Simulation summary

compound & space group & theory & result \\
\hline
triclinic C$_7$H$_7$N$_5$O$_3$ & P$\bar{1}$, No. 2 & r²SCAN + SOC & valence spin splitting 0.00 meV; valence spin splitting coefficient α 0.00 eV Å; conduction spin splitting 0.00 meV; conduction spin splitting coefficient α 0.00 eV Å \\
tetragonal TaNb$_4$Mn$_4$P$_4$ & I4/m, No. 87 & r²SCAN & shear modulus 115 GPa; Young's modulus 288 GPa \\